DFT results

MoMn<sub>8</sub>Ru<sub>3</sub> in P3m1; DFT-r2SCAN; mean Bader charge (Mo): 0.36 e; mean Bader charge (Mn): 0.16 e; mean Bader charge (Ru): -0.55 e
Rb<sub>3</sub>Li<sub>3</sub>As<sub>2</sub> in R-3m; r²SCAN+rVV10; mean Bader charge (Rb): 0.72 e; mean Bader charge (Li): 0.84 e; mean Bader charge (As): -2.34 e
Ca<sub>2</sub>Ir<sub>2</sub>Zn<sub>3</sub>In in Cm; DFT-r2SCAN; mean Bader charge (Ca): 1.39 e; mean Bader charge (Ir): -1.51 e; mean Bader charge (Zn): 0.04 e; mean Bader charge (In): 0.12 e
RbCl in Pm-3m; r²SCAN+rVV10; mean Bader charge (Rb): 0.85 e; mean Bader charge (Cl): -0.85 e
C8H9BrN2O4 in P-1; r²SCAN+rVV10; mean Bader charge (C): 0.39 e; mean Bader charge (H): 0.14 e; mean Bader charge (O): -0.85 e; mean Bader charge (N): -0.46 e; mean Bader charge (Br): -0.04 e
Y<sub>6</sub>Pd<sub>13</sub>Al<sub>4</sub> in Im-3m; DFT-r2SCAN; mean Bader charge (Y): 1.75 e; mean Bader charge (Pd): -1.26 e; mean Bader charge (Al): 1.49 e
V6FeGe in Pm-3; DFT-r2SCAN; mean Bader charge (V): 0.46 e; mean Bader charge (Fe): -1.31 e; mean Bader charge (Ge): -1.43 e
Tl<sub>2</sub>PbTa<sub>2</sub>O<sub>7</sub> in I4/mmm; DFT-r2SCAN; mean Bader charge (Tl): 0.77 e; mean Bader charge (Pb): 1.47 e; mean Bader charge (Ta): 3.01 e; mean Bader charge (O): -1.29 e
AgAu<sub>4</sub>Bi in P6/mmm; DFT-r2SCAN; mean Bader charge (Ag): 0.25 e; mean Bader charge (Au): -0.25 e; mean Bader charge (Bi): 0.73 e
RbTlBeF<sub>4</sub> in P2<sub>1</sub>/m; DFT-r2SCAN; mean Bader charge (Rb): 0.91 e; mean Bader charge (Tl): 0.88 e; mean Bader charge (Be): 1.78 e; mean Bader charge (F): -0.89 e
Ta2NbWCo2 in Fmm2; DFT-r2SCAN; mean Bader charge (Ta): 0.76 e; mean Bader charge (Nb): 0.93 e; mean Bader charge (W): -0.17 e; mean Bader charge (Co): -1.14 e
LaAgZn in Imm2; DFT-r2SCAN; mean Bader charge (La): 1.38 e; mean Bader charge (Ag): -0.89 e; mean Bader charge (Zn): -0.49 e
GdOsB<sub>4</sub> in Pbam; DFT-r2SCAN; mean Bader charge (Gd): 1.66 e; mean Bader charge (Os): -0.04 e; mean Bader charge (B): -0.41 e
Fe<sub>6</sub>NiIr in Cmmm; DFT-r2SCAN; mean Bader charge (Fe): 0.26 e; mean Bader charge (Ni): -0.30 e; mean Bader charge (Ir): -1.26 e
Rb<sub>2</sub>MnSnO<sub>4</sub> in I-4; r²SCAN+U; mean Bader charge (Rb): 0.84 e; mean Bader charge (Mn): 1.47 e; mean Bader charge (Sn): 2.31 e; mean Bader charge (O): -1.37 e
SeS in P1; r²SCAN+rVV10; mean Bader charge (Se): 0.16 e; mean Bader charge (S): -0.16 e